DFT-r2SCAN run on Ca2InSbO6 in C2/m, +1.6% biaxial strain in the (100) plane finished: distance from oxygen to the furthest atom in its first coordination sphere = 2.447 Å, strain along the (100) plane normal = -1.187 %